Calculated properties

AsB2P [I-42d, no. 122] was studied in HSE06+SOC, where its intrinsic Seebeck coefficient at 900 K equals -92 μV/K. Within r²SCAN, Al2BaGeS6 [P1, no. 1] is found to have a theoretical direct gap Eg^dir of 3.37 eV. F2FeO4PSr [P21/c, no. 14] was studied in r²SCAN+U, where its rms atomic displacement of strontium per Cartesian direction at 298 K equals 0.106 Å, its rms atomic displacement of iron per Cartesian direction at 298 K equals 0.073 Å, its rms atomic displacement of phosphorus per Cartesian direction at 298 K equals 0.071 Å, its rms atomic displacement of oxygen per Cartesian direction at 298 K equals 0.099 Å and its rms atomic displacement of fluorine per Cartesian direction at 298 K equals 0.099 Å. AlFNaO4P [C2/c, no. 15] was studied in r²SCAN, where its net spin moment equals 0.00 μB per atom. Within r²SCAN, AlCaNaO7Si2 [Cmm2, no. 35] is found to have an energy above the hull (EAH) of 5 meV atom⁻¹, a crystal binding energy relative to isolated atoms of 6.09 eV/atom and a crystal density of 2.92 g/cc. When AlCaNaO7Si2 (melilite, P-421m) is measured, the density is 2.912 g/cm³ (X-ray). Within SG4, Cs2O4U [Cmmm, no. 65] (uniaxial strain ∥ [100]: +2%) is found to have a V/N of 26.6 Å³ per atom. Within r²SCAN, ZrZn5 [P6/mmm] is found to have a Bader volume averaged over Zr sites of 17.0 Å³ and a Bader volume averaged over Zn sites of 15.0 Å³. Within r²SCAN, Cm2SeF4 [R-3m, no. 166] is found to have a hole effective mass in the ab plane of 0.90 m0. Within HSE06, AgIn3P2Te2 [P-4m2, no. 115] is found to have a V/N of 29.6 Å³ per atom. Zr(Hf) in Hf3N4 [C2/m, no. 12] (Wyckoff 4i, x = 0.23, y = 0, z = 0.73, growth conditions giving the defect its lowest formation energy) was studied in r²SCAN with HSE06 band edges, where its E_form (EF at midgap) equals 0.20 eV. Within AFQMC on cohesion (with the RPA's size correction), Be2SSe [I-42d, no. 122] is found to have an AFQMC atomization energy per atom of 4.32 eV/atom and a proportion of the cohesion energy arising from correlation effects of 28 %. Within r²SCAN, TaW4 [I4/m] is found to have a net spin moment of 0.00 μB per atom. Within HSE06, C12H10Cl3N2Sb [P-1, no. 2] is found to have a theoretical bandgap energy of 2.68 eV. Within PBEsol, S16Ti15 [Cm, no. 8] is found to have a net spin moment of 0.00 μB per atom. the (151) Ga2W surface [Cmcm, no. 63] was studied in r²SCAN, where its vacuum work function equals 4.60 eV. ZrTiPt [Amm2] was studied in r²SCAN, where its Bader volume averaged over Zr sites equals 16.3 Å³, its Bader volume averaged over Ti sites equals 13.9 Å³ and its Bader volume averaged over Pt sites equals 24.0 Å³. Within r²SCAN, O12P3Sn2Tl [R-3c, no. 167] is found to have an electron DOS mass mde of 0.55 m0, an effective density of states at the conduction band edge at 300 K of 1e+19 cm⁻³, a splitting between the lowest and second-lowest conduction bands of 0.74 eV, an effective hole mass of 5.4 m0, a hole density-of-states effective mass of 3.9 m0 and an effective density of states for holes at T = 300 K of 2e+20 cm⁻³. Within r²SCAN+rVV10, the PtTe/ML HfSe2 junction is found to have an unrelaxed W_sep of 0.293 J m⁻², an interfacial separation d_int of 3.45 Å, a work function Φ of the contact of 4.742 eV and a vacuum level (VL) shift due to the added sheet of 0.274 eV. Within r²SCAN with HSE06 band edges, H(i) in CN2O2Sm2 [P-3m1, no. 164] (remark: 4f levels left out) is found to have an E(-1/+1) - E_VBM of 2.76 eV and an E_CBM - E(-1/+1) of 2.28 eV. Within r²SCAN+rVV10, C2Cl6S7 [P-1, no. 2] is found to have an average C Bader charge of 0.30 e, an average S Bader charge of 0.04 e and an average Cl Bader charge of -0.15 e. Within r²SCAN, GaLa3Rh3 [Cmcm, no. 63] is found to have a lightness in the CIE L*a*b* color space of 77, a redness (a*) of 0.00, a b* coordinate in CIELAB colour space of 1 and a chroma in the CIE L*a*b* colour space of 1. Within r²SCAN, Ru2ZnZr3 [P4/mmm, no. 123] is found to have a plasma energy ħω_p of 2.89 eV, a root mean square (RMS) electron velocity on the Fermi surface of 5.06 ×10⁵ m/s, a ρλ of 33.2 ×10⁻¹⁶ Ω m², a lowest Drude plasma frequency of 2.45 eV, a largest intraband plasma frequency of 3.08 eV and a ρ0λ along the best axis of 31.5 ×10⁻¹⁶ Ω m². Within HSE06+SOC, NbSb2 [C2/m] is found to have a ni(300 K) of 9.8e+19 cm⁻³, a ni(600 K) of 1.5e+20 cm⁻³ and a ni(900 K) of 2.2e+20 cm⁻³. Within LDA, Br4In2Se [I4/mmm, no. 139] is found to have a wavenumber of the lowest-lying optical phonon at the Brillouin zone centre (negative if imaginary) of 25.25 cm⁻¹.